Simulation summary

DFT (PBEsol) gives hexagonal Cr2N (uniaxially strained by -0.8% along [0001]) a mean density of states in a window of roughly ±0.2 eV centred on EF of 1.015 states/eV per atom, an elastic strain energy of 0.469 meV per atom and a σ (uniaxial, tension positive) of -2.052 GPa.
OFR2 predicts that La2Pt2SiGe3 in Amm2 has a mean density of states in a window of roughly ±0.2 eV centred on EF of 0.358 states/eV per atom.
optB88-vdW gives Ti2SnS3Se3 in P3m1, No. 156 a mean density of states in a window of roughly ±0.2 eV centred on EF of 0.185 states/eV per atom.
r²SCAN+SOC predicts that MoIr2Al in P4/mmm, No. 123 has a mean density of states in a window of roughly ±0.2 eV centred on EF of 0.255 states/eV per atom and an avg. Fermi velocity vF of 7.466 10⁵ m/s.